Calculated properties

With DFT-PBEsol, we obtain for a neutral Cd monovacancy (V_Cd) in CdHg3Se3Te [#160] (32-atom host supercell) a calculated E_LUMO − E_HOMO of 0.000 eV.
With DFT-PBEsol, we obtain for Ge-site Pb (Pb_Ge) (site 2 of 2) in SnGeTe2 [#6] (1/8 substitution) a calculated E_LUMO − E_HOMO of 0.160 eV.
With DFT-PBEsol, we obtain for the neutral Si self-interstitial (Si_i) in Sn6Ge7Si3 [#6] (32-atom host supercell) a calculated E_LUMO − E_HOMO of 0.000 eV.
Calculations on Bi substituting for Si (site 1 of 3) in SnSi7Ge8 [P3m1] (14.3% Bi) with DFT-PBEsol yield a calculated E_LUMO − E_HOMO of 0.000 eV.
Calculations on a neutral Mg-on-Pt antisite (Mg_Pt) in MgHfPt2Bi2 [#43] (24-atom host supercell) with optPBE-vdW yield a calculated E_LUMO − E_HOMO of 0.000 eV.